Computed values

Task: estimate the SevenNet-l3i5 (machine-learned potential) result for tetragonal ZrTiPb2O6 (P4/mmm, #123).
Answer: unit cell volume 137.0 Å³ and number of formula units Z 1

Q: What does DFT (PBEsol) give for Cs4CdZnSi2 (C2/m)?
A: The unit cell volume is 600.5 Å³ and the number of atoms in the cell is 16.

Q: What does DFT (r2SCAN) give for hexagonal Ru3CaGe2 (P6/mmm, #191)?
A: The unit cell volume (6 atoms) is 102.7 Å³ and the volume per atom is 17.11 Å³.

Task: estimate the rSCAN result for face-centered cubic Al.
Answer: unit cell volume 63.99 Å³ and number of atoms in the cell 4

Task: estimate the DFT (r2SCAN) result for orthorhombic Ti2GeSi3 (Amm2, #38).
Answer: unit cell volume 175.9 Å³ and number of formula units Z 2

Q: What does rev-vdW-DF2 give for trigonal In2PH4I3 (P3m1, #156)?
A: The unit cell volume is 245.0 Å³ and the number of formula units Z is 1.

Task: estimate the r2SCAN-L result for K3O4Br (I4/mmm).
Answer: unit cell volume (16 atoms) 353.2 Å³ and volume per atom 22.08 Å³

Q: What does DFT (PBEsol) give for Co2AuIn2 (P3m1)?
A: The unit cell volume is 82.67 Å³ and the number of formula units Z is 1.

Q: What does PBE+U give for V3CuP4O16 (Pm)?
A: The unit cell volume is 292.6 Å³ and the number of atoms in the cell is 24.

Task: estimate the DFT (r2SCAN) result for orthorhombic AlLaCa3As4 (Pbam, #55).
Answer: unit cell volume (Z = 4) 944.6 Å³

Task: estimate the DFT (r2SCAN) result for IrO2 (P42/mnm).
Answer: unit cell volume (6 atoms) 63.66 Å³ and volume per atom 10.61 Å³

Task: estimate the SevenNet-l3i5 (machine-learned potential) result for orthorhombic Ta2O5 (Pmm2, #25) (remark: doubtful).
Answer: unit cell volume (14 atoms) 179.2 Å³ and volume per atom 12.80 Å³

Task: estimate the GFN1-xTB (tight binding) result for cubic Nb12Se3S (Fm-3, #202).
Answer: unit cell volume (64 atoms) 1239 Å³

Task: estimate the MACE-MPA-0 (machine-learned potential) result for tetragonal Ti5N4 (I4/m, #87).
Answer: unit cell volume 193.3 Å³, number of formula units Z 2 and volume per atom 10.74 Å³

Task: estimate the optB88-vdW result for orthorhombic PtPdK4H4 (Cmmm, #65).
Answer: unit cell volume 404.1 Å³ and number of formula units Z 2

Q: What does DFT (PBEsol) give for tetragonal Ti2HfBa3O9 (P4/mmm, #123)?
A: The unit cell volume is 197.3 Å³ and the number of atoms in the cell is 15.

Q: What does PET-OMat-S (machine-learned potential) give for Al8N4P2SbAs (Cm)?
A: The unit cell volume (Z = 2) is 499.3 Å³.

Task: estimate the DFT (r2SCAN) result for orthorhombic HInO2 (Pmn21, #31).
Answer: unit cell volume (Z = 2) 80.37 Å³

Task: estimate the DFT (PBE) result for TaSiAs (P4/nmm).
Answer: unit cell volume (6 atoms) 98.12 Å³

Q: What does DFT (LDA) give for cubic In2Ti6CN (Fm-3m, #225)?
A: The unit cell volume (Z = 4) is 566.3 Å³.

Task: estimate the DFT (r2SCAN) result for orthorhombic Ti4CN3 (Amm2, #38).
Answer: unit cell volume 159.9 Å³ and number of formula units Z 2

Task: estimate the DFT (r2SCAN) result for tetragonal LiGeBO4 (I-4, #82).
Answer: unit cell volume (Z = 2) 139.6 Å³

Task: estimate the hybrid DFT (HSE06) result for MnCoPdAu6 (Cm).
Answer: unit cell volume (Z = 2) 299.3 Å³

Q: What does SevenNet-0 (machine-learned potential) give for tetragonal AgPd3Hf2 (P4mm, #99)?
A: The unit cell volume is 105.6 Å³, the number of atoms in the cell is 6 and the volume per atom is 17.59 Å³.

Task: estimate the r2SCAN+D3(BJ)-ATM result for monoclinic BiAlZnTe (Cm, #8).
Answer: unit cell volume (8 atoms) 240.4 Å³

Task: estimate the DFT (r2SCAN) result for hexagonal Al3Au2IrHf3 (P-6, #174).
Answer: unit cell volume (Z = 1) 159.9 Å³

Q: What does hybrid DFT (HSE06) give for trigonal Mg2Cu2Sr3P4 (P-3m1, #164)?
A: The unit cell volume is 240.5 Å³ and the number of formula units Z is 1.

Q: What does DFT (r2SCAN) give for CaCd2 (P6/mmm)?
A: The unit cell volume (3 atoms) is 77.67 Å³.

Task: estimate the DFT (r2SCAN) result for tetragonal In5Hf4Zn (P4/mmm, #123).
Answer: unit cell volume 210.6 Å³ and number of atoms in the cell 10

Task: estimate the DFT (r2SCAN) result for CaBi2ZrS6 (C2).
Answer: unit cell volume 533.6 Å³ and number of formula units Z 2

Task: estimate the DFT (r2SCAN) result for NaCu4S4 (P2/m).
Answer: unit cell volume (Z = 1) 167.3 Å³ and volume per atom 18.59 Å³

Q: What does DFT (PBEsol) give for cubic Ni5Ti (F-43m, #216)?
A: The unit cell volume is 271.5 Å³, the number of atoms in the cell is 24 and the volume per atom is 11.31 Å³.